First-principles data

Ag$_3$IrF$_8$ (C2) by DFT-r2SCAN (remark: has imaginary modes) → wavenumber of the most imaginary phonon mode -137 cm^-1
BaYAgS$_3$ (P2$_1$/m) by r²SCAN+rVV10 → C11 67.1 GPa, C12 36.2 GPa, C13 37.0 GPa, C22 116 GPa, C23 35.2 GPa, C33 103 GPa
SbSeO (I4/mmm) by DFT (LDA) (remark: without LO-TO splitting) → highest optical phonon frequency at Γ 386 cm^-1
cubic HgF$_2$ (110)/tetragonal CuBSe$_2$ (101) by r²SCAN+rVV10 with HSE06 band edges → hole barrier from HgF$_2$ into CuBSe$_2$ -1.88 eV, electron barrier from CuBSe$_2$ into HgF$_2$ -1.74 eV
ordered ZnSe$_{0.2}$S$_{0.8}$ (I$\bar{4}$m2) by DFT-r2SCAN → formation energy from the elements -0.95 eV per atom
P4/nmm SnO(001) on Fm-3m GeTe(100) by r²SCAN+rVV10 with HSE06 band edges → hole barrier from SnO into GeTe -0.212 eV, electron barrier from GeTe into SnO -0.251 eV
Tl2SnFCl5 (I4mm) by DFT-r2SCAN → formation energy from the elements -1.42 eV per atom
Ni2Ti3V(PO4)6 (P1) by r²SCAN+U → E$_{hull}$ 19 meV atom⁻¹, mass density 3.38 g/cm³
K$_3$ClF$_2$ (Immm) by r²SCAN+rVV10 shifted to the HSE06 gap → refractive index extrapolated to infinite wavelength 1.46, high-frequency dielectric constant 2.13, 589 nm refractive index 1.47, optical birefringence (λ → ∞) 0.005, refractive-index anisotropy at 589 nm 0.006, Abbe no. 64
PdGaSi (F$\bar{4}$3m) by DFT-r2SCAN → palladium 4d density of states at the Fermi energy per eV per palladium atom 0.11, gallium 4s density of states at the Fermi energy per eV per gallium atom 0.032, gallium 4p density of states at the Fermi energy per eV per gallium atom 0.24, silicon 3p density of states at the Fermi energy per eV per silicon atom 0.37
MgCoIn$_4$ (Pmma) by DFT-r2SCAN → mean atomic volume 21.2 A^3/atom
SrNiSb (P6$_3$/mmc) by r²SCAN+rVV10 → resistivity–mean free path product along the worst axis 81.3 ×10⁻¹⁶ Ω m², transport spin polarization P$_t$ -12 %
SrV$_2$O(PO$_4$)$_2$ (Pnma) by r²SCAN+U → opposite-spin valence band edge below the VBM 2.22 eV, energy of the other spin channel's band edge above the conduction band minimum 1.24 eV
LiRe$_2$O$_2$F$_6$ (C2) by DFT-r2SCAN → closest Re–O contact distance 1.85 Å, closest Li–F contact distance 1.88 Å, closest Re–F contact distance 1.92 Å
AuSbS (P2$_1$3) by DFT-r2SCAN → free-carrier plasma energy without interband screening 3.07 eV, first (lowest) plasmon energy 16.62 eV, −ε′/ε″ (633 nm) 0.07, solar absorptance of an opaque sample 48 %, visible light transmission (VLT) through a 10 nm film 36 %, average interband ε₂ between 800 and 2500 nm 28
BaSn5Te6 (C2/m), (010) surface, 20.4 Å film by sX-LDA → theoretical E$_{gap}$ 0.57 eV
polar orthorhombic ZrO$_2$ (110)/cubic CdS (110) interface by r²SCAN+rVV10 → separation work 0.89 J m-2, closest atomic contact across the interface 2.17 Å, interface dipole -1.03 eV
SrIr$_2$GeSi (I4mm) by DFT-r2SCAN → Ir 5d PDOS per atom integrated over occupied states 8.2, centre of gravity of the occupied Ir 5d states with respect to the Fermi energy -3.43 eV, Ge 4s PDOS per atom integrated over occupied states 1.5, centre of gravity of the occupied Ge 4s states with respect to the Fermi energy -9.41 eV, Ge 4p PDOS per atom integrated over occupied states 3.0, centre of gravity of the occupied Ge 4p states with respect to the Fermi energy -3.96 eV
Fm-3m Al(100) on Cmc21 Mg2PN3(100) by r²SCAN+rVV10 → closest atomic contact across the interface 1.94 Å, interface dipole 2.44 eV
CrF$_3$ (R$\bar{3}$c), at 300 K by r²SCAN+U → cubic force at classical thermal amplitudes (% of harmonic) 17, four-phonon scattering as a percentage of all scattering of heat-carrying phonons 6, percent of lattice heat conduction due to interband phonon tunneling 3
CsPS3 (Immm), neutral S vacancy (5-fold site), 40-atom cell, from the pure elements by DFT-PBEsol → formation energy 0.89 eV
monolayer MoSi2N4 on VS2 by r²SCAN+rVV10 → unrelaxed W$_{sep}$ 0.314 J m-2, monolayer–substrate separation 3.27 Å, WF of the contact 5.77 eV, vacuum level shift on adding the 2D layer -0.366 eV
Fr2CsAuF6 (Fm-3m) by DFT-PBEsol → mean atomic volume 22.7 A^3/atom
Sc$_5$Pd$_4$Ag (P4/mmm) by DFT-r2SCAN → absorptive part of the interband relative permittivity at 3 eV 5.1, absorptive part of the interband relative permittivity at 5 eV 12
Mg$_2$FeAsO$_6$ (R3) by r²SCAN+U → u$_{rms}$,∥c(Mg, 298 K) 0.072 Å, 298 K rms displacement ⟨u_⊥c²⟩^(1/2) of magnesium atoms 0.066 Å, u$_{rms}$,∥c(Fe, 298 K) 0.064 Å, 298 K rms displacement ⟨u_⊥c²⟩^(1/2) of iron atoms 0.061 Å, u$_{rms}$,∥c(As, 298 K) 0.052 Å, 298 K rms displacement ⟨u_⊥c²⟩^(1/2) of arsenic atoms 0.051 Å
La$_5$Cu$_4$Ag (P4/mmm) by DFT-r2SCAN → La 5d PDOS per atom integrated over occupied states 2.4, centre of gravity of the occupied La 5d states with respect to the Fermi energy -1.84 eV, La 4f PDOS per atom integrated over occupied states 0.2, centre of gravity of the occupied La 4f states with respect to the Fermi energy -1.41 eV, Cu 3d PDOS per atom integrated over occupied states 9.7, centre of gravity of the occupied Cu 3d states with respect to the Fermi energy -3.03 eV
ordered CaGe$_{0.5}$Si$_{0.5}$ (Amm2) by DFT-r2SCAN → EFG V$_{zz}$ (Ge) -9.57 ×10²¹ V/m², electric field gradient asymmetry η at the germanium nucleus 0.72, magnitude of the Ge quadrupole coupling constant 45.4 MHz, highest pure quadrupole resonance frequency of germanium 7.23 MHz, EFG V$_{zz}$ (Si) -3.90 ×10²¹ V/m², electric field gradient asymmetry η at the silicon nucleus 0.80
Na5Er4Si4O16F (I-4) by DFT-r2SCAN (remark: signs depend on the cell's orientation) → ionic part of the EO coefficient r$_{63}$ 0.21 pm/V, ionic part of the EO coefficient r$_{41}$ 0.20 pm/V, ionic part of the EO coefficient r$_{51}$ -0.02 pm/V
CaNaAuGeS$_4$ (C2), -4.5% biaxial strain in the (010) plane, other dimensions held by sX-LDA → theoretical lowest direct bandgap 2.283 eV
CrSiSe$_3$ (R$\bar{3}$) by r²SCAN+rVV10 → monolayer thickness between outermost atomic centers 3.29 Å, monolayer strain on release from the crystal -0.2 %, bulk interlayer spacing 6.58 Å, shortest distance between atoms in adjacent layers 3.87 Å
Ba$_8$P$_3$NCl$_4$ (R$\bar{3}$m) by r²SCAN+rVV10 → EFG V$_{zz}$ (P) 1.29 ×10²¹ V/m², electric field gradient asymmetry η at the phosphorus nucleus 0.49, EFG V$_{zz}$ (N) 0.67 ×10²¹ V/m², electric field gradient asymmetry η at the nitrogen nucleus 0.00, magnitude of the N quadrupole coupling constant 0.332 MHz, highest pure quadrupole resonance frequency of nitrogen 0.249 MHz
Cs$_2$SeI$_4$ (I4/mmm), +1.2% biaxial strain in the (001) plane by DFT-r2SCAN → strain-induced change in total energy 0.561 meV atom⁻¹, mean in-plane normal stress in the tension-positive convention 0.135 GPa